When TiSiO4 (#65) is calculated with DFT (LDA), the volume of the unit cell (Z = 2) is 107.1 Å³.

When Fr2Ga2P2O (#12) is calculated with hybrid DFT (HSE06), the conventional cell volume is 366.7 Å³ and the number of formula units Z is 2.

When LaThPbSb (Pmm2) is calculated with DFT-PBEsol, the unit cell volume (24 atoms) is 793.0 Å³.

We ran DFT (r2SCAN) on LuCo3 (Pm-3m) and found that its conventional cell volume is 55.40 Å³ and its number of formula units Z is 1.

We ran PET-OMat-S (machine-learned potential) on GeSi5 (#155) and found that its volume of the unit cell (hexagonal axes) is 752.1 Å³ and its number of atoms in the cell is 36.

When MgCdHg2Te4 (#25) is calculated with DFT-PBE, the cell volume V is 287.1 Å³ and the number of formula units Z is 1.

When BaGa2Te4 (C222) is calculated with r2SCAN+rVV10, the unit cell volume (Z = 2) is 500.8 Å³.

We ran PET-OMAD-S+D3(BJ) (machine-learned potential) on Li2TiI6 (#162) and found that its unit cell volume (Z = 1) is 253.7 Å³ and its volume per atom is 28.19 Å³.

We ran DFT (r2SCAN) on Ba2ZnP2 (#72) and found that its volume of the conventional unit cell (Z = 4) is 573.8 Å³ and its volume per atom is 28.69 Å³.

When defect chalcopyrite ZnGa2Se4 is calculated with PET-OMAD-S (machine-learned potential), the unit cell volume (14 atoms) is 329.1 Å³ and the volume per atom is 23.51 Å³.

We ran DFT-PBE on PdPtCd4MgZn (Fmm2) and found that its cell volume V is 1174 Å³, its number of formula units Z is 8 and its volume per atom is 18.35 Å³.

When YCuOS (#166) is calculated with DFT (r2SCAN), the unit cell volume (hexagonal axes, 24 atoms) is 369.1 Å³.

We ran GFN1-xTB (tight binding) on InAl2P3 (Imm2) and found that its volume of the unit cell (12 atoms) is 275.6 Å³.

We ran DFT-PBEsol on YW5 (#10) and found that its unit cell volume (Z = 1) is 101.2 Å³.

When PtCoSi4 (#166) is calculated with DFT-PBE, the unit cell volume (hexagonal axes, Z = 3) is 260.8 Å³ and the volume per atom is 14.49 Å³.

When Co4AlFe3 (#229) is calculated with EAM (force field), the volume of the conventional unit cell (Z = 2) is 187.1 Å³.

When Ga3In2Sb5 (#160) is calculated with DFT-PBEsol, the conventional cell volume (hexagonal axes) is 928.8 Å³ and the number of formula units Z is 3.

When LuNi3B2 (P6/mmm) is calculated with DFT (r2SCAN), the conventional cell volume (Z = 1) is 64.26 Å³.

When TaIrRhNi (#47) is calculated with DFT (LDA), the unit cell volume (4 atoms) is 53.96 Å³.

We ran PET-OMat-S (machine-learned potential) on CsRbLi2Te2 (#99) and found that its unit-cell volume is 208.0 Å³ and its number of formula units Z is 1.

When K2TeO4 (I4/mmm) is calculated with DFT-PBEsol, the cell volume V (Z = 2) is 211.0 Å³.

We ran DFT-PBE on TiNb2 (I4/mmm) and found that its volume of the conventional unit cell is 106.7 Å³ and its number of formula units Z is 2.

When K2PdF4 (#12) is calculated with DFT (r2SCAN), the unit cell volume (Z = 2) is 239.2 Å³ and the volume per atom is 17.09 Å³.

We ran DFT-PBEsol on Hf3GeO8 (P-43m) and found that its unit cell volume (12 atoms) is 125.5 Å³ and its volume per atom is 10.46 Å³.

When ScRuCd2 (#225) is calculated with r2SCAN+SOC, the volume of the unit cell (Z = 4) is 291.0 Å³.

When Ag2NpO4 (#12) is calculated with DFT (r2SCAN), the unit cell volume is 207.6 Å³, the number of atoms in the cell is 14 and the volume per atom is 14.83 Å³.

When CaOs2P2 (#139) is calculated with r2SCAN+rVV10, the unit-cell volume is 159.9 Å³ and the number of formula units Z is 2.

We ran PET-OMat-S (machine-learned potential) on La6GaAs (#123) and found that its volume of the unit cell is 234.4 Å³ and its number of formula units Z is 1.

When MoCrBi4 (#5) is calculated with DFT-PBEsol, the cell volume is 303.5 Å³ and the number of formula units Z is 2.

When Rb2SnO3 (#63) is calculated with hybrid DFT (HSE06), the conventional cell volume (24 atoms) is 463.7 Å³.

When CaAlSiN3 (#9) is calculated with optB86b-vdW, the unit cell volume (24 atoms) is 283.0 Å³.

When RbTl2UBr8 (P2/m) is calculated with r2SCAN+rVV10, the volume of the unit cell (Z = 1) is 448.7 Å³ and the volume per atom is 37.39 Å³.